Computed values

Formula  Symmetry  Method  Remark  Result
bridgmanite (MgSiO3)  Pnma, no. 62  rigid-ion Morse (force field)  -  unit-cell volume (20 atoms) 173.7 Å³
CaMgLa2  Fm-3m  r²SCAN  -  unit-cell volume (Z = 4) 560.7 Å³
monoclinic Sc3Al6Si2  C2/m, no. 12  PBE  -  unit-cell volume (22 atoms) 382.6 Å³
tetragonal Ta2Pt2InGa  P-4m2, no. 115  r²SCAN  -  unit-cell volume 114.8 Å³; number of formula units Z 1
ScAgCuIn  F-43m  LDA  -  unit-cell volume (Z = 4) 265.5 Å³; volume per atom 16.59 Å³
triclinic PtFe5  P-1, no. 2  HSE06  -  unit-cell volume (Z = 1) 77.32 Å³
triclinic LiZnInSe3  P1, no. 1  r²SCAN  -  unit-cell volume (Z = 1) 150.0 Å³
monoclinic Ga3AlP4  Cm, no. 8  PBE  -  unit-cell volume 334.5 Å³; number of formula units Z 2
tetragonal Pt4Au5  I4/mmm, no. 139  PBEsol  -  unit-cell volume (18 atoms) 289.5 Å³; volume per atom 16.08 Å³
rock-salt YN  Fm-3m  optB86b-vdW  -  unit-cell volume 116.3 Å³; number of formula units Z 4
trigonal Ga3PAs2  P3m1, no. 156  PBEsol  -  unit-cell volume (6 atoms) 130.6 Å³; volume per atom 21.77 Å³
Ca2Hg5Cd5O10(OH)2Cl2  P21/m  HSE06+D3  -  unit-cell volume (56 atoms) 892.1 Å³
tetragonal Zn2SnS4  I-42m, no. 121  r²SCAN  -  unit-cell volume 315.6 Å³; number of atoms in the cell 14
VSn3S3Se5  Pm  rev-vdW-DF2  -  unit-cell volume (12 atoms) 290.3 Å³
monoclinic CsRbO  C2/m, no. 12  vdW-DF-cx  -  unit-cell volume (12 atoms) 371.3 Å³; volume per atom 30.94 Å³
In12RhV3O28  P1  r2SCANh  -  unit-cell volume 520.1 Å³; number of formula units Z 1
orthorhombic HfTiCN  Pmma, no. 51  r²SCAN  -  unit-cell volume 88.71 Å³; number of formula units Z 2
hexagonal Hg3AsSe4I  P6_3mc, no. 186  PET-MAD-S 1.6+D3(BJ) (machine-learned potential)  -  unit-cell volume 521.7 Å³; number of formula units Z 2; volume per atom 28.98 Å³
tetragonal CuScS2  I-42d, no. 122  PET-MAD-S 1.6+D3(BJ) (machine-learned potential)  -  unit-cell volume 327.6 Å³; number of formula units Z 4; volume per atom 20.47 Å³
tetragonal TaIr2Ga  I4/mmm, no. 139  PBEsol  -  unit-cell volume (Z = 2) 118.5 Å³
VS2  P63mc  LDA  -  unit-cell volume (6 atoms) 94.20 Å³; volume per atom 15.70 Å³
tetragonal Pd6PtGeTe2  I4mm, no. 107  r²SCAN  -  unit-cell volume (Z = 2) 340.0 Å³
antiperovskite CdCNi3  Pm-3m  PBEsol  -  unit-cell volume 55.36 Å³; number of atoms in the cell 5
MgAg2TiS4  I-4  PET-OMAD-S (machine-learned potential)  -  unit-cell volume 351.0 Å³; number of atoms in the cell 16; volume per atom 21.94 Å³
orthorhombic NbCoPd  Imm2, no. 44  HSE06  doubtful  unit-cell volume 85.60 Å³; number of atoms in the cell 6; volume per atom 14.27 Å³
Rb2FeSi3O9  P-1  r2SCAN+U  -  unit-cell volume (30 atoms) 404.4 Å³; volume per atom 13.48 Å³
orthorhombic Pd6AlPb  Amm2, no. 38  r²SCAN  -  unit-cell volume 754.7 Å³; number of formula units Z 6
monoclinic Ge2Si2C  Cm, no. 8  r²SCAN  -  unit-cell volume 336.4 Å³; number of formula units Z 4
monoclinic CdScAlS2Te2  C2, no. 5  r²SCAN  -  unit-cell volume (14 atoms) 420.8 Å³
RbK2MgBr5  Immm  r2SCAN+rVV10  -  unit-cell volume 602.6 Å³; number of atoms in the cell 18
rhombohedral InGa2AlSb4  R3m, no. 160  SCAN  -  unit-cell volume (hexagonal axes) 728.6 Å³; number of formula units Z 3
tetragonal Pd2AgZn  P4/mmm, no. 123  r²SCAN  -  unit-cell volume (Z = 1) 59.96 Å³